We ran r²SCAN + spin-orbit coupling on n-type carriers in O5 Te1 W1 in Cc, #9 and found that its maximum PF/τ at 300 K is 22 ×10¹⁰ W/(m K² s), its maximum PF/τ at 600 K is 36 ×10¹⁰ W/(m K² s) and its maximum PF/τ at 900 K is 42 ×10¹⁰ W/(m K² s).
When Bi2 Sc5 Si2 in Cmce, #64 is calculated with r2SCAN, the real part of the dielectric function at 633 nm is 4.2 and the optical dielectric constant (imaginary part, 633 nm) is 16.
We ran r2SCAN on Au1 Co2 Ta2 in P4/mbm, #127 and found that its intraband plasma frequency is 3.05 eV, its r.m.s. Fermi speed is 2.98 ×10⁵ m/s, its ρλ is 17.4 ×10⁻¹⁶ Ω m², its minimum plasma energy ħω_p is 2.57 eV, its maximum plasma energy ħω_p is 3.85 eV and its product of bulk resistivity and mean free path (ρ0λ) along the optimal axis is 12.5 ×10⁻¹⁶ Ω m².
We ran r2SCAN on Hg1 Mn1 Se1 Te1 in P3m1, #156 (fixed HgZnSeTe cell) and found that its D(E) averaged from about 0.2 eV below to about 0.2 eV above EF is 0.034 states/eV per atom, its spin polarization near the Fermi level is 54.05 % and its maximum site-projected spin moment is 4.463 μB.
When Al2 Se1 Sn1 in I-42d, #122 is calculated with r2SCAN (remark: without LO-TO splitting), the highest Γ-point phonon frequency is 347 cm⁻¹.
We ran r2SCAN on interstitial Pt in amorphous InGaZnO4 (mean over sites, Fermi level at the valence band's top, against fcc Pt) (remark: the same calculation in HSE06 failed its lab check; a learned potential made the glass; only 2 of 6 sites gave a value) and found that its formation energy in charge state -1 is 5.14 eV.
We ran PBEsol on Rb3TeO3F3 in R3 and found that its bulk modulus K is 33 GPa.
When Bi2 Ca1 Te4 in R-3m, #166 is calculated with r²SCAN + spin-orbit coupling (remark: The undoped crystal's own electrons and holes change the coefficient by 10 μV/K or more up to 10¹⁸ per cm³ at 300 K, up to 10¹⁹ at 600 K and up to 10²⁰ at 900 K, and the second set's often at heavier doping and lower temperature too. Those values, of which some even have their sign reversed, hang on the gap, and on giving electrons and holes the same relaxation time. r2SCAN usually makes a gap too narrow. HSE06 gives these bands a gap of 0.16 eV), the intrinsic thermopower at 300 K is -92 uV/K, the intrinsic thermopower at 600 K is -64 uV/K and the intrinsic thermopower at 900 K is -52 uV/K.
We ran r²SCAN+rVV10 on SiO2(101) [I-42d] covered by Al(111) [Fm-3m], fit 2 and found that its closest atomic contact across the interface is 1.83 angstrom.
We ran HSE06 + spin-orbit coupling on holes in La1 Mg2 N4 Nb1 in Pmn21, #31 and found that its Seebeck coefficient (1e+18 cm⁻³ doping, 900 K) is 791 uV/K, its Seebeck coefficient (1e+19 cm⁻³ doping, 900 K) is 593 uV/K, its Seebeck coefficient (1e+20 cm⁻³ doping, 900 K) is 395 uV/K and its Seebeck coefficient (1e+21 cm⁻³ doping, 900 K) is 205 uV/K.
We ran r2SCAN on Mg4ZnIn5 in P-1 and found that its bulk modulus K is 49 GPa.
When Na2WS4 in I-42m is calculated with r²SCAN+rVV10, the splitting of the top two valence bands is 0.00 eV.
We ran DD-RSH-CAM with spin-orbit coupling on rock-salt RbCl in Fm-3m, #225 (r2SCAN+rVV10 optimized structure) and found that its calculated Eg (direct) is 8.94 eV. As measured, RbCl (Fm-3m) has a band gap of 8.2 eV (NaCl type).
When Ca3 Ni2 O14 Si4 in C2/c, #15 is calculated with r²SCAN+U, the elastic stiffness constant C46 is 3.0 GPa.
We ran LAK on Al1 Ir3 in I4/mcm, #140 (at a pressure of 15 GPa) and found that its volume per atom is 13.7 Å3/atom.
We ran r2SCAN on La2Co3PtAs4 in P-4m2 and found that its logarithmic derivative of the magnetic moment with respect to volume is 1.11 and its bulk modulus is 127 GPa.
When V8GeSi9As6 in Pmm2 is calculated with r2SCAN, the volume per atom is 14.2 Å3/atom.
When Zr3Fe4Si4 in Immm is calculated with r2SCAN, the product of resistivity and electron mean free path along the least favourable axis is 52.5 ×10⁻¹⁶ Ω m².
We ran r2SCAN on the Nb5Si3/SiGe(001) metal-semiconductor junction and found that its interfacial energy γ is 1.48 J m⁻².
When Br2 O1 V1 in Immm, #71 is calculated with r²SCAN + spin-orbit coupling, the spin magnetization is 0.14 T.
When Pb3 S2 Se4 Sn3 in P-3m1, #164 (+0.75% strain applied along the [1-100] axis) is calculated with PET-OMAD-S (machine-learned potential), the E_strain is 0.189 meV per atom and the longitudinal stress in uniaxial tension (+) or compression (−) is 0.297 GPa.
When Sr3Zn2P4 in C2/m (at 600 K) is calculated with r2SCAN, the phonon thermal conductivity is 1.7 W/m·K, the isotopically pure lattice thermal conductivity is 1.7 W/m·K, the κph with boundary scattering for 100 nm grains is 1.4 W/m·K, the thermal diffusivity due to phonons is 0.93 mm²/s, the volumetric heat capacity at constant volume is 1.78 MJ/(m³ K) and the heat-capacity-weighted phonon–phonon linewidth in per cent of frequency is 4.7.
We ran RPBE on Ba2EuSbO6 in Fm-3m and found that its ΔHf is -2.27 eV per atom.
We ran r²SCAN + spin-orbit coupling on Hg1 S4 Sc2 in Fd-3m, #227 and found that its valence-band spin-orbit splitting ΔSO is 0.060 eV, its SOC-induced valence-band spin splitting is 0.00 meV, its spin-splitting parameter α of the valence band is 0.00 eV Å, its spin-orbit-induced spin splitting in the conduction band is 0.00 meV and its conduction-band spin-splitting constant α is 0.00 eV Å.